{"formula": "O4 Pb1 Si1", "sg": "I41/amd, No. 141", "xc": "r2SCAN", "shear modulus [GPa]": 67, "Young's modulus [GPa]": 178}
{"formula": "Hg1 Li1 O4 P1", "sg": "P-421m, No. 113", "xc": "r2SCAN", "shear modulus [GPa]": 30, "Young's modulus [GPa]": 80}
{"formula": "O4 Sb1 Sc1", "sg": "I41md, No. 109", "xc": "r2SCAN", "shear modulus [GPa]": 95.2, "Young's modulus [GPa]": 245, "Poisson ratio": 0.29, "density [g/cm³]": 5.39, "hydrostatic bulk modulus [GPa]": 190, "universal anisotropy index": 2.1}
{"formula": "Hf1 Ni1 Rh1 Sc1", "sg": "F-43m, No. 216", "xc": "r2SCAN", "shear modulus [GPa]": 48.9, "Young's modulus [GPa]": 133, "Poisson ratio": 0.36, "density [g/cm³]": 9.75, "hydrostatic bulk modulus [GPa]": 154, "universal anisotropy index": 0.09}
{"formula": "La3 N2", "sg": "C2/m, No. 12", "xc": "r2SCAN+rVV10", "shear modulus [GPa]": 35, "Young's modulus [GPa]": 89}
{"formula": "Hf1 N2 Ti1", "sg": "P63/mmc, No. 194", "xc": "r2SCAN", "shear modulus [GPa]": 188, "Young's modulus [GPa]": 457}
{"formula": "La3Zn2Si2", "sg": "Immm", "xc": "r2SCAN", "shear modulus [GPa]": 41.9, "Young's modulus [GPa]": 104, "Poisson ratio": 0.24, "density [g/cm³]": 5.73, "hydrostatic bulk modulus [GPa]": 65.5, "universal anisotropy index": 0.16}
{"formula": "germanium", "sg": "P2/m, No. 10", "experiment": "Ge (Fd-3m): Young's modulus = 131.6 GPa (isotropic aggregate from single-crystal elastic data); Ge (diamond, Fd-3m): shear modulus = 56.6 GPa (isotropic polycrystal average)", "xc": "r2SCAN+rVV10", "shear modulus [GPa]": 43, "Young's modulus [GPa]": 107}